Computed values

BaNi4O8 (space group P-3m1)
functional: r²SCAN+U
volume of the conventional unit cell (Z = 1): 171.3 Å³

triclinic Nb3O24Y11 (space group P1)
functional: r²SCAN
unit cell volume: 508.1 Å³
number of atoms in the cell: 38

rhombohedral InO3Ti (space group R3c)
functional: MACE-MPA-0 (machine-learned potential)
volume of the conventional unit cell (hexagonal axes, 30 atoms): 354.9 Å³

monoclinic B4C (space group Cm)
functional: r²SCAN
unit cell volume: 216.6 Å³
number of atoms in the cell: 30